formula & space group & measured & theory & C$_V$ at 50 K [J/(mol K)] & C$_V$ at 100 K [J/(mol K)] & C$_V$ at 200 K [J/(mol K)] & C$_V$ at 298 K [J/(mol K)] & C$_V$ at 600 K [J/(mol K)] & C$_V$ at 1000 K [J/(mol K)] \\
\hline
ZnSnF4 & P1 & - & DFT (r2SCAN) & 36.6 & 76.2 & 117.6 & 132.6 & 145.2 & 148.2 \\
Mg2Si5N8 & Cc & - & DFT (r2SCAN) & 12 & 56 & 147 & 216 & 315 & 350 \\
CaAl$_2$O$_4$ (monocalcium aluminate) & P2$_1$/m & CaAl2O4 (P21/c): heat capacity 120.8 J/(mol K) (298.15 K) & DFT (r2SCAN) & 4.9 & 28.0 & 84.0 & 119.7 & 157.5 & 168.0 \\
MoTeSe & R3m & - & r2SCAN+rVV10 & 18.9 & 44.7 & 64.2 & 69.6 & 73.5 & 74.4 \\
Ba$_2$CrNbO$_6$ & P6$_3$/mmc & - & r2SCAN+U & 35 & 89 & 163 & 199 & 234 & 244 \\
Gd3InO6 & R-3 & - & DFT (r2SCAN) & 37 & 94 & 171 & 206 & 237 & 245 \\
CsBrF & I4/mmm & - & r2SCAN+rVV10 & 38.1 & 58.2 & 69.6 & 72.3 & 74.1 & 74.7 \\
Y6MnSn2S14 & P3 & - & DFT (r2SCAN) & 140 & 320 & 476 & 524 & 561 & 568 \\